Simulation summary

| Crystal | Space group | Case | Theory | Remark | Result |
|---|---|---|---|---|---|
| Zn2P2S6 (zinc hexathiohypodiphosphate) | C2/m | Br substituting for S, 8j site at (0.25, 0.33, 0.25), most favorable growth conditions for the defect | r²SCAN+rVV10 with HSE06 band edges | further charges may be stable | defect formation energy at mid-gap 1.59 eV |
| calcium iridium phosphide CaIr2P2 | P3221 | (10-10) facet, terminated by P over Ir, from the bulk band edges | r²SCAN | - | VBM depth below vacuum 4.85 eV |